DFT results

According to r²SCAN+rVV10, Ac2Ni2I [P-6m2] has a resistivity times mean free path along worst axis of 61.1 ×10⁻¹⁶ Ω m².